[r2SCAN+U shifted to the HSE06 gap] Mg30CoNbO32 in P4/mmm: long-wavelength refractive index = 1.75, high-frequency dielectric constant ε_∞ = 3.07, RI at 589 nm = 1.72, long-wavelength birefringence = 0.022, double refraction for 589 nm light = 0.055, direct-transition absorption onset at α = 1 × 10⁴ cm⁻¹ = 1.80 eV
[r2SCAN+rVV10] BaCdGeSe4 in Ama2, no. 40: electron DOS mass m_de = 0.47 m0, conduction band effective density of states N_c at room temperature = 8e+18 cm⁻³, energy of the next conduction band above the lowest one = 0.73 eV, m_h = 0.94 m0, density-of-states mass m_d* for holes = 1.3 m0, hole effective density of states (Nv) at room temperature = 3.9e+19 cm⁻³
[DFT-r2SCAN] C-type AlP3O9 in Cc, no. 9: elastic stiffness constant C46 = -1.4 GPa
[r2SCAN+U] Li2Mn3SnO8 in Cmc2_1, no. 36: magnetisation μ_0M = 0.24 T
[r2SCAN + spin-orbit coupling] Ba3Mo2O9 in R-3c, no. 167, n-type carriers (remark: The electrons are so heavy that they may hop rather than move in bands, which the calculation assumes): peak τ-scaled power factor σS²/τ at room temperature = 8.2 ×10¹⁰ W/(m K² s), peak τ-scaled power factor σS²/τ at 600 K = 7.7 ×10¹⁰ W/(m K² s), peak τ-scaled power factor σS²/τ at 900 K = 7.9 ×10¹⁰ W/(m K² s)
[TASK] Ba2CoPO6 in Fm-3m, spins ferromagnetic: net magnetization = 0.40 μB per atom
[DFT-r2SCAN] SrNiSn in P4/nmm: absorptive part of the interband relative permittivity at 3 eV = 6.4, absorptive part of the interband relative permittivity at 5 eV = 5.4
[PET-OMat-S (machine-learned potential)] Zr4AgAl3 in I4/mmm, no. 139: lowest optical phonon frequency at Γ (imaginary shown as negative) = 93.98 1/cm
[DFT-HSE06] Sn4(PO4)3 in R3c, no. 161: theoretical E_g (one spin channel) = 5.05 eV
[DFT-r2SCAN] γ-CaP2O6 in Cc, no. 9: elastic stiffness constant C46 = -0.5 GPa
[DFT-r2SCAN] ScNi4Au in F-43m, no. 216, uniaxial strain ε = +2.4% along [111]: theoretical band gap E_g = 0.00 eV
[r2SCAN+U] RbLiUCl6 in P-31c: average Rb Bader charge = 0.90 e, average Li Bader charge = 0.92 e, average U Bader charge = 2.45 e, average Cl Bader charge = -0.71 e
[DFT-r2SCAN] InSbO4 in P21/c: ΔE_f = -1.72 eV per atom
[DFT-r2SCAN] Sc4Nb2Ga3C3 in C2/c: bulk resistivity times mean free path along the axis where the product is largest = 65.7 ×10⁻¹⁶ Ω m²
[r2SCAN + spin-orbit coupling] Ru4Al3B2 in P4/mmm, no. 123 (remark: The undoped crystal's own electrons and holes change the coefficient by 10 μV/K or more up to 10²¹ per cm³ at 300 K, up to 10²¹ at 600 K and up to 10²¹ at 900 K, and the second set's often at heavier doping and lower temperature too. Those values hang on the overlap, and on giving electrons and holes the same relaxation time. r2SCAN can close a real gap. HSE06 gives these bands no gap): Seebeck coefficient S (undoped, DOS scattering, 300 K) = -3 μV K⁻¹, Seebeck coefficient S (undoped, DOS scattering, 600 K) = -9 μV K⁻¹, Seebeck coefficient S (undoped, DOS scattering, 900 K) = -18 μV K⁻¹
[DFT-r2SCAN] SmRhO3 in Pnma, no. 62 (remark: without LO-TO splitting): highest phonon wavenumber at q = 0 (without LO–TO splitting) = 621 1/cm
[r2SCAN+rVV10] Ba3NI3 in C2/m: electron DOS mass m_de = 0.38 m0, conduction band effective density of states N_c at room temperature = 5.8e+18 cm⁻³, energy of the next conduction band above the lowest one = 0.52 eV, m_h = 5.8 m0, density-of-states mass m_d* for holes = 5.8 m0, hole effective density of states (Nv) at room temperature = 3.5e+20 cm⁻³
[DFT-r2SCAN] Al2MoO6 in P4_2/mnm, no. 136: VB1–VB2 splitting = 0.37 eV
[r2SCAN+rVV10] Cu3P4S3I3 in Pnma: mean Bader basin volume V_Bader of Cu = 15.9 Å³, mean Bader basin volume V_Bader of P = 19.2 Å³, mean Bader basin volume V_Bader of S = 28.6 Å³, mean Bader basin volume V_Bader of I = 40.5 Å³
[r2SCAN+rVV10] C22H16O2 in Pc: atomic volume = 9.4 Å3/atom
[DFT-r2SCAN] Ni2CuIn in Pmmn, no. 59: unscreened free-carrier plasma energy ħω_p = 5.59 eV, minimum unscreened plasma energy over polarizations = 4.90 eV, first (lowest) plasmon energy = 12.79 eV, plasmonic figure of merit −ε′/ε″ at 633 nm = 0.34, solar-weighted absorptance of an optically thick sample = 38 %, daylight transmittance of a 10 nm film = 30 %
[DFT-r2SCAN] BaLa2Ta2N6 in I4/mmm, no. 139, 600 K: a-axis κ_ph within one 100 nm crystallite = 3.2 W/(m·K), lattice thermal conductivity along the b axis within a single 100 nm grain = 3.2 W/(m·K), lattice thermal conductivity along the c axis within a single 100 nm grain = 1.1 W/(m·K)
[PBEsol, quasi-harmonic to first order] TlGaTe2 in I4/mcm, no. 140: average linear thermal expansion coefficient at room temperature (PBEsol) = 27.9 ppm/°C, thermodynamic Gruneisen parameter γ_th from PBEsol at room temperature = 1.68, PBEsol thermal pressure coefficient at room temperature = 2.30 MPa/K
[DFT-r2SCAN] L21 Co2CrSi: elastic stiffness constant C11 = 326 GPa, elastic stiffness constant C12 = 205 GPa, elastic stiffness constant C44 = 174 GPa
[r2SCAN+rVV10] NaBi3 in Pm-3m, no. 221: crystallographic density D_x = 9.16 g/cm^3, energy above the convex hull of competing phases = 74 meV/atom, cohesive energy (E_coh) = 2.31 eV per atom, DOS at the Fermi level = 0.57 per eV per atom
[DFT-r2SCAN] Ba2LaIn3 in Cmmm, no. 65: La-site V_zz = -4.27 ×10²¹ V/m², η_Q(La) = 0.60, magnitude of the La quadrupole coupling constant = 21.3 MHz, highest-frequency La NQR line = 4.39 MHz
[r2SCAN+U] orthorhombic TbCoO3: crystallographic density D_x = 8.58 g/cm^3
[r2SCAN shifted to the HSE06 gap + spin-orbit coupling] PbCdI2Br2 in C2/m, no. 12: direct-transition absorption onset at α = 1 × 10⁴ cm⁻¹ = 3.16 eV, theoretical absorption onset energy minus bandgap = 0.16 eV, direct-transition absorption onset at α = 10 × 10⁴ cm⁻¹ = 3.42 eV, linear absorption coefficient (direct transitions, 589 nm) = 0.00 per μm, limiting efficiency of a 0.5-micrometre-thick solar cell based on the direct absorption spectrum = 2.9 %
[r2SCAN+rVV10] amorphous Sb26S37Se37 (remark: a learned potential made the glass; this method failed its lab check; its conductivities tend to be low): AF thermal conductivity at 100 K = 0.138 W/(m·K), AF thermal conductivity at 150 K = 0.146 W/(m·K), AF thermal conductivity at 200 K = 0.149 W/(m·K), AF thermal conductivity at 250 K = 0.151 W/(m·K), AF thermal conductivity at 400 K = 0.153 W/(m·K), AF thermal conductivity at 500 K = 0.154 W/(m·K)
[DFT-HSE06] AgBiSTe in R3m: lowest optical phonon frequency at Γ (imaginary shown as negative) = 48.67 1/cm
[DFT-r2SCAN] InGa2Al3As4Sb2 in Cm, -1.5% uniaxial strain along [100]: atomic volume = 25.6 Å3/atom
[DFT-r2SCAN] SrCa2B18 in P4/mmm, no. 123: real part of the relative permittivity at 633 nm = 10, imaginary part of the dielectric constant at a wavelength of 633 nm = 0.13